* orthorhombic Fr3PaS4 [Cmmm, no. 65]: r2SCAN+rVV10 electrons per atom (filled shells, Pa 6d) 2.7, electrons per atom (filled shells, Pa 5f) 1.7, band centre from the valence band top (filled shells, Pa 5f) -1.02 eV, electrons per atom (filled shells, S 3p) 4.8, band centre from the valence band top (filled shells, S 3p) -1.46 eV
* rhombohedral CuNi3 [R-3m, no. 166]: r²SCAN mean Bader basin volume (Ni) 10.8 Å³, mean Bader basin volume (Cu) 10.5 Å³
* ZrSiO4 [I41/amd], Nb on Zr's site: HSE06 emission width at 300 K (hole capture at charge 0) 0.71 eV
* trigonal Ba2FeIrO6 [P-3m1, no. 164]: r2SCAN+U computed band gap with spin-orbit coupling 0.00 eV
* alpha-GaN, indium-germanium pair (In_{Ga}–Ge_{Ga}): HSE06 net spin moment (charge +1) 0 μB
* monoclinic AsSb2SeY4 [P2/m, no. 10]: LDA formation energy -1.5 eV per atom
* orthorhombic Ir2Ni(001) surface [Pnma, no. 62], 3.9 Å film: LDA density of states within about 0.2 eV of the Fermi level 1.477 states/eV per atom, spin polarisation near the Fermi level -2.24 %, largest spin moment on one atom 0.686 μB
* orthorhombic CaP2Sr2 [Ibam, no. 72], oxygen substitutional on phosphorus (O_{P}): r2SCAN+rVV10 with HSE06 band edges unpaired electrons (charge +1) 0.00, unpaired electrons (charge 0) 1, unpaired electrons (charge -1) 0.00
* cubic Ge6Hf4Ni7 [Im-3m, no. 229]: r²SCAN computed band gap 0.0 eV
* Sc5ZrP6 [C2/m]: r²SCAN mean Bader basin volume (Sc) 10.5 Å³, mean Bader basin volume (Zr) 13.4 Å³, mean Bader basin volume (P) 26.4 Å³
* tetragonal AlBa2Mg3Sn4 [P-4m2, no. 115]: r²SCAN states at the Fermi level 0.19 per eV per atom
* orthorhombic Al2Au4Y3 [Amm2, no. 38]: r²SCAN width of hyperbolic range 0.00 eV, mean interband ε2 from 800 to 2500 nm 31